With r²SCAN, we obtain for the Zr2Ni/InAlAs2(001) contact an interfacial energy of -0.30 J/m^2.
With r²SCAN, we obtain for the CaGe/Si(111) contact an interfacial energy of 0.432 J/m^2.
With r²SCAN, we obtain for the MoRh3/AlGaN2(10-10) contact an interfacial energy of 2.06 J/m^2.
With r²SCAN, we obtain for the Pt2Si/GaAs(110) contact an interfacial energy of 0.806 J/m^2.